Calculated properties

| Formula | Symmetry | System | Theory | Remark | Result |
|---|---|---|---|---|---|
| Sn$_{3}$CuPt$_{4}$Ba$_{2}$ | P$\bar{4}$m2, no. 115 | - | r²SCAN | - | distance between the nearest platinum and copper atoms 2.68 angstrom; distance between the nearest platinum and tin atoms 2.68 angstrom; distance between the nearest barium and copper atoms 3.51 angstrom |
| Cs$_{2}$H$_{2}$Te | C2/c, no. 15 | under biaxial strain of +2% in the (010) plane | HSE | - | longest Cs bond length in the first coordination shell 4.748 angstrom; strain perpendicular to the (010) plane -2.466 % |
| Zn$_{2}$AuAg$_{6}$ | C2/m, no. 12 | - | r²SCAN | - | imaginary part of the interband dielectric function at 0.5 eV 83; imaginary part of the interband dielectric function at 0.75 eV 41; imaginary part of the interband dielectric function at 1 eV 29; imaginary part of the interband dielectric function at 1.25 eV 15; imaginary part of the interband dielectric function at 1.5 eV 9.0; imaginary part of the interband dielectric function at 2 eV 4.6 |
| C9H20Br4ClN | I-4 | - | r²SCAN+rVV10 | - | abs(C$_{Q}$) for Br 625 MHz; highest NQR transition frequency for Br 313 MHz; electric field gradient V$_{zz}$ at Cl 1.01 ×10²¹ V/m²; η$_{Q}$(Cl) 0.00; abs(C$_{Q}$) for Cl 2.00 MHz; highest NQR transition frequency for Cl 0.999 MHz |
| CaO$_{2}$ (001) [I4/mmm] with a Co$_{2}$AlSi$_{2}$ (0001) [P$\bar{3}$m1] overlayer | - | - | r²SCAN+rVV10 | this method failed a lab check: work of separation | ideal work of separation 5.89 J m-2 |
| PdNiTl$_{2}$Cl$_{6}$ | Fm$\bar{3}$m, no. 225 | - | HSE | - | theoretical smallest direct gap 1.95 eV |
| PuNi$_{2}$Sr$_{3}$O$_{9}$ | P$\bar{3}$m1, no. 164 | - | r²SCAN+U | - | net magnetic moment μ 0.27 μB/atom |
| C$_{24}$H$_{24}$N$_{10}$O$_{2}$Pd | P$\bar{1}$, no. 2 | - | r²SCAN+rVV10 | - | ⟨V$_{Bader}$⟩(Pd) 20.4 Å3; ⟨V$_{Bader}$⟩(C) 9.6 Å3; ⟨V$_{Bader}$⟩(O) 19.1 Å3; ⟨V$_{Bader}$⟩(N) 15.0 Å3; ⟨V$_{Bader}$⟩(H) 5.0 Å3 |